Au2Ag8InSb (space group C2/m), at 2.5 GPa by DFT (PBEsol) (remark: without LO-TO splitting) => top optical phonon 172 cm⁻¹